Simulation summary

## Mg2Ir5SiB2 in P4/mbm
DFT (r2SCAN) results
energy above the convex hull: 0.0 meV/atom
cohesive energy (E_coh): 6.26 eV/atom
total density of states (TDOS) at EF: 0.12 per eV per atom
Sommerfeld parameter γ from the bare DOS at EF: 2.7 mJ/(mol K²)
density: 13.95 g/cc
formation enthalpy with spin-orbit coupling: -0.628 eV/atom

## Ni2 Sn1 in Fd-3m
PBEsol+DMFT results
Sommerfeld coefficient γ: 5.964 mJ/(mol K²)

## Hf1 Mn4 Zr1 in F-43m, +1% strain along the [110] axis, no transverse cell relaxation
PBEsol+DMFT results
Sommerfeld coefficient γ: 54.990 mJ/(mol K²)

## Ta4B3 in Cmcm
PET-MAD, harmonic, on a structure that the potential relaxed and DFT didn't results
MLIP ratio of the top to the bottom of the first phonon gap (1 if gapless): 2.23
EZP (ML potential): 62.0 meV/atom
vibrational entropy at 298 K by a learned potential: 153.3 J/(mol K)